Computed values

1. Ag$_{6}$Al$_{2}$Ga$_{3}$ [R$\bar{3}$m, rhombohedral]: r2SCAN meta-GGA volume of the conventional unit cell (hexagonal axes) 554.7 Å³, number of atoms in the cell 33
2. L12 Ir$_{3}$Ta: DFT-LDA volume of the conventional unit cell 57.35 Å³, number of atoms in the cell 4, volume per atom 14.34 Å³
3. SrCaHf2N4 [P4mm]: r²SCAN0 volume of the conventional unit cell 128.7 Å³, number of atoms in the cell 8
4. HfS$_{3}$Se$_{5}$Sn$_{3}$ [Pm, monoclinic]: SevenNet-0+D3(BJ) (machine-learned potential) volume of the conventional unit cell 290.8 Å³, number of formula units Z 1
5. FHOSr [P2$_{1}$/m, monoclinic]: r2SCAN meta-GGA volume of the conventional unit cell 109.2 Å³, number of formula units Z 2
6. CuNb [Pmmn, orthorhombic]: DFT (PBEsol) volume of the conventional unit cell 59.21 Å³, number of atoms in the cell 4
7. Cu$_{3}$SSe$_{3}$Zn [Pm, monoclinic]: PET-OMat-S (machine-learned potential) volume of the conventional unit cell 164.2 Å³, number of formula units Z 1
8. CuF2 [Pbca]: r2SCAN meta-GGA volume of the conventional unit cell (12 atoms) 131.6 Å³
9. Ge$_{2}$HfO$_{8}$Si [Pmmm, orthorhombic]: r2SCAN meta-GGA volume of the conventional unit cell (12 atoms) 117.4 Å³, volume per atom 9.787 Å³
10. AgAl [Cmmm, orthorhombic]: EAM (force field) (remark: doubtful: it relaxed to a cell whose proportions differ from the given one's by over 8%) volume of the conventional unit cell (4 atoms) 69.38 Å³
11. Ge4Si [C2/m]: PET-OMat-S (machine-learned potential) volume of the conventional unit cell 462.0 Å³, number of formula units Z 4, volume per atom 23.10 Å³
12. CdInGaTe2S2 [P1]: r2SCAN meta-GGA volume of the conventional unit cell (7 atoms) 204.6 Å³
13. InPSZn [R3m, rhombohedral]: DFT-LDA volume of the conventional unit cell (hexagonal axes) 261.3 Å³, number of formula units Z 3
14. Si$_{4}$VW [Cmmm, orthorhombic]: PET-OMAD-S (machine-learned potential) volume of the conventional unit cell (Z = 2) 155.8 Å³
15. BiCl$_{3}$ [P6$_{3}$, hexagonal]: r²SCAN+rVV10 volume of the conventional unit cell (8 atoms) 205.2 Å³
16. AlMoPtTiW$_{4}$ [Pm, monoclinic]: MACE-MPA-0 (machine-learned potential) volume of the conventional unit cell 125.4 Å³, number of formula units Z 1